Computed values

Ti₁.₂₅Sc₃.₇₅Ge₄ [Pnma], randomly mixed alloy by r2SCAN meta-GGA (remark: The cell didn't keep the structure that is given, since it was strained by 7%, so its values are those of a distorted form) → ΔH_mix 21.5 meV atom⁻¹, ΔH_mix/[x(1 − x)] 0.207 eV per shared site, net spin magnetic moment per atom 0.10 μB/atom, density 5.11 g/cm3, departure of the cell volume from Vegard's law (positive if larger) 0.6 %